DFT results

PrPO4 in P21/c by r2SCAN → stiffness coefficient c11 269 GPa, stiffness coefficient c12 72.2 GPa, stiffness coefficient c13 72.8 GPa, stiffness coefficient c22 229 GPa, stiffness coefficient c23 73.3 GPa, stiffness coefficient c33 199 GPa
PbFCl-type CeOCl in P4/nmm, (100) surface, 4.0 Å film by PBEsol (remark: doubtful) → DOS within ~0.2 eV of E_F 3.375 states/eV per atom